First-principles data

| Formula | Symmetry | System | Functional | Remark | Result | measured |
|---|---|---|---|---|---|---|
| Fe6ZnAl | Amm2 | - | r2SCAN | - | local magnetic moment on Zn -0.08 μ_B; local magnetic moment on Al -0.14 μ_B | - |
| LaRh | P6$_{3}$/mmc, hexagonal | - | r2SCAN | - | enthalpy of formation -0.81 eV atom⁻¹ | LaRh (Cmcm): formation enthalpy -113 kJ/mol (298 K, high temperature calorimetry) |
| MnFe7 | I4/mmm | (100) surface, 7.9 Å film | PBEsol | - | N(E) within ~0.2 eV of E$_{F}$ 1.170 states/eV per atom; spin polarization ratio near the Fermi energy 19.33 %; largest on-site spin moment 2.466 μ_B | - |
| LaNiRhSbP | P4/nmm, tetragonal | 121Sb Mössbauer spectroscopy | r2SCAN | - | antimony isomer shift referenced to InSb 1.98 mm/s | - |
| CaCl$_{2}$(010)/ZnSb(010) | - | - | r2SCAN+rVV10 with HSE06 band edges | - | band offset VBM(CaCl$_{2}$) − VBM(ZnSb) -3.83 eV | - |
| K$_{8}$P$_{2}$S | Immm, orthorhombic | - | r2SCAN+rVV10 | - | density of states effective mass for electrons 0.25 m_0; 300 K effective density of conduction-band states N$_{C}$ 3.2e+18 cm^-3; energy offset of the second conduction band from the first 1.04 eV; hole effective mass 4.5 m_0; hole DOS mass m$_{dh}$ 6.1 m_0; N$_{V}$ (300 K) 3.8e+20 cm^-3 | - |
| 1T-vanadium(IV) sulfide | - | - | HSE06 | doubtful | calculated band gap 0.38 eV | - |
| anti-CdI2-type dititanium monoxide (10$\bar{1}$0) | - | Ti termination above Ti | r2SCAN | - | electron work function 3.71 eV | - |
| ScHf | Pmmn, orthorhombic | - | r2SCAN | - | stiffness matrix element C$_{44}$ 46.0 GPa; stiffness matrix element C$_{55}$ 45.9 GPa; stiffness matrix element C$_{66}$ 41.1 GPa | - |
| Sr$_{2}$P (110) | Fd$\bar{3}$m, cubic | 11.0 Å thick | r2SCAN+SOC | - | electron work function 2.71 eV | - |
| manganostibite (Mn$_{7}$SbO$_{8}$(AsO$_{4}$)) | - | - | r2SCAN+U | - | total spin mag. moment incl. SO coupling 5.00 μB per formula unit | - |
| V$_{3}$MoC | C2/m, monoclinic | - | PBEsol | - | mass per unit volume 7.16 g cm⁻³; formation energy ΔE$_{cp}$ relative to the most competing phases 69 meV/atom; DOS at E$_{F}$ 0.55 per eV per atom | - |
| NiRe2O8 | C2/m | (11-1) surface, ending in O over O and O, from the bulk band edges | r2SCAN+U+rVV10 | - | surface electron affinity 4.74 eV | - |
| CsHg$_{2}$InCl$_{4}$ | P1, triclinic | - | r2SCAN with spin–orbit coupling | - | spin splitting of the valence band 0.00 meV; magnitude of the conduction-band spin splitting 14 meV | - |
| Cu$_{2}$Cr$_{3}$TaS$_{8}$ | R$\bar{3}$m, rhombohedral | - | r2SCAN | - | stiffness matrix element C$_{11}$ 161 GPa; stiffness matrix element C$_{12}$ 71.4 GPa; stiffness matrix element C$_{13}$ 63.2 GPa; stiffness matrix element C$_{33}$ 154 GPa; stiffness matrix element C$_{44}$ 43.5 GPa; stiffness matrix element C$_{14}$ 7.1 GPa | - |
| double perovskite Ca$_{2}$LuNbO$_{6}$ | - | - | r2SCAN | - | upper limit of the phonon spectrum 777 cm⁻¹; first moment of the normalized phonon density of states 322 cm⁻¹; Debye temperature from the mean phonon frequency 618 K; widest phononic band gap 124 cm⁻¹; ZPE 59.9 meV/atom; c$_{V}$(298 K) 0.450 J g⁻¹ K⁻¹ | - |
| Sr$_{2}$NiCuP$_{2}$ (11$\bar{2}$0) | P$\bar{6}$m2, hexagonal | 7.9 Å thick | r2SCAN | - | N(E) within ~0.2 eV of E$_{F}$ 0.582 states/eV per atom | - |
| Cs$_{2}$VIBr$_{5}$ | I4mm, tetragonal | - | HSE06 | - | calculated band gap 1.15 eV | - |
| palladium monoantimonide | P2$_{1}$/m, monoclinic | - | r2SCAN | - | mean Bader atomic volume of palladium 18.2 Å^3; mean Bader atomic volume of antimony 21.5 Å^3 | - |
| YMnRuP2 | I-4m2 | - | r2SCAN | - | Bader partial charge averaged over Y sites 1.70 e; Bader partial charge averaged over Mn sites 0.68 e; Bader partial charge averaged over Ru sites -0.47 e; Bader partial charge averaged over P sites -0.95 e | - |
| CoSi$_{2}$(111) deposited on RbLuO$_{2}$(10$\bar{1}$4) | - | - | r2SCAN+rVV10 | - | shortest interatomic distance across the interface 1.70 Å; interfacial dipole energy 3.27 eV | - |
| BN | P-6m2 | +0.5% uniaxial strain along [0001] | LDA | - | lowest optical phonon frequency at Γ (imaginary shown as negative) 53.03 cm⁻¹ | - |
| YPt$_{2}$GaGe (100) | P4/nmm, tetragonal | 8.3 Å thick | HISS | - | calculated band gap 0.00 eV | - |
| Ca$_{2}$YMgO | P4/mmm, tetragonal | - | r2SCAN | - | free-carrier plasma frequency 2.75 eV; root-mean-square Fermi velocity 4.26 ×10⁵ m/s; resistivity–mean free path product (ρλ) 29.0 ×10⁻¹⁶ Ω m²; minimum plasma frequency 2.18 eV; max. plasma freq. 3.63 eV; ρλ product along the best axis 18.3 ×10⁻¹⁶ Ω m² | - |